First-principles data

We ran r²SCAN on ordered Sn$_{0.5}$Ge$_{0.5}$F$_{3}$ (C2/c, No. 15) and found that its volume of the conventional unit cell (32 atoms) is 439.7 Å³.

We ran r²SCAN on PbSnSTe (I$\bar{4}$m2, No. 119) and found that its volume of the unit cell is 477.9 Å³ and its number of formula units Z is 4.

When YScInN3 (Imm2) is calculated with GGA-PBEsol, the volume of the unit cell (Z = 2) is 152.7 Å³ and the volume per atom is 12.72 Å³.

We ran GGA-PBE on LiYAlSi$_{2}$ (Imm2, No. 44) and found that its volume of the conventional unit cell is 191.8 Å³, its number of atoms in the cell is 10 and its volume per atom is 19.18 Å³.

When Ti$_{3}$InB$_{4}$ (P$\bar{6}$m2, No. 187) is calculated with r²SCAN, the cell volume V is 89.76 Å³, the number of atoms in the cell is 8 and the volume per atom is 11.22 Å³.

We ran HSE on SrLaAgS2Se (Cmcm) and found that its unit-cell volume (24 atoms) is 635.0 Å³.

We ran RPBE on GeSiCSn (P3m1, No. 156) and found that its cell volume (Z = 1) is 79.13 Å³.

When NiCu$_{3}$Ga$_{2}$ (P$\bar{3}$m1, No. 164) is calculated with PET-OMat-S (machine-learned potential), the unit-cell volume (6 atoms) is 78.08 Å³ and the volume per atom is 13.01 Å³.

When Bi$_{3}$IrO$_{7}$ (Cmcm, No. 63) is calculated with r²SCAN, the unit-cell volume is 616.9 Å³ and the number of atoms in the cell is 44.

When NpMn$_{2}$Ge$_{2}$ (I4/mmm, No. 139) is calculated with r²SCAN (remark: not the ground state; doubtful), the volume of the unit cell is 188.6 Å³ and the number of atoms in the cell is 10.

When B3 beryllium telluride is calculated with GGA-PBEsol, the cell volume V is 176.3 Å³ and the number of atoms in the cell is 8.

We ran PET-OMat-S (machine-learned potential) on HfFeCo$_{4}$ (F$\bar{4}$3m, No. 216) and found that its cell volume V (24 atoms) is 305.4 Å³.

We ran rev-vdW-DF2 on disilicon hexaiodide (SiI$_{3}$) (R$\bar{3}$, No. 148) (remark: doubtful: two programs disagree under rev-vdW-DF2) and found that its unit cell volume (hexagonal axes, Z = 6) is 973.2 Å³ and its volume per atom is 40.55 Å³.

We ran PET-OMat-S (machine-learned potential) on KCuCrN$_{2}$ (P$\bar{4}$m2, No. 115) and found that its conventional cell volume is 77.16 Å³ and its number of atoms in the cell is 5.

We ran r²SCAN on Li$_{2}$CdZnP$_{2}$ (R3m, No. 160) and found that its volume of the conventional unit cell (hexagonal axes) is 309.1 Å³ and its number of formula units Z is 3.

We ran r2SCAN+U on BaCo2RuO5 (P1) and found that its unit cell volume (Z = 4) is 468.4 Å³.

We ran r²SCAN on MgNi$_{2}$ (P6$_{3}$/mmc, No. 194) and found that its unit cell volume is 154.0 Å³ and its number of atoms in the cell is 12.

We ran GGA-PBEsol on CaPb$_{4}$S$_{5}$ (Immm, No. 71) and found that its conventional cell volume (20 atoms) is 503.1 Å³.

We ran r2SCAN+U on SrCu$_{3}$Mn$_{4}$O$_{12}$ (Im$\bar{3}$, No. 204) and found that its volume of the conventional unit cell (40 atoms) is 380.4 Å³.

When CaLaCu$_{2}$O$_{4}$ (I$\bar{4}$2m, No. 121) is calculated with GGA-PBE, the unit-cell volume (16 atoms) is 208.6 Å³.

When TmNiAl2 (Cmcm) is calculated with r²SCAN, the unit cell volume is 272.6 Å³ and the number of atoms in the cell is 16.

When ordered GaTe$_{0.5}$Se$_{0.25}$S$_{0.25}$ (Pm, No. 6) is calculated with PBE+D3(BJ), the conventional cell volume is 211.7 Å³ and the number of atoms in the cell is 8.

When ordered In$_{0.5}$Ga$_{0.5}$ (C2/m, No. 12) is calculated with r²SCAN, the unit cell volume (8 atoms) is 181.0 Å³.

When Au$_{3}$TaSeTe$_{3}$ (R3m, No. 160) is calculated with DFT-LDA, the volume of the unit cell (hexagonal axes, 24 atoms) is 673.9 Å³ and the volume per atom is 28.08 Å³.